[r2SCAN meta-GGA] cubic PbTiO3 [Pm-3m]: unit-cell volume (5 atoms) = 60.93 Å³, volume per atom = 12.19 Å³
[r2SCAN+U] hexagonal cesium manganese triiodide [P63/mmc, No. 194]: unit-cell volume (Z = 2) = 417.0 Å³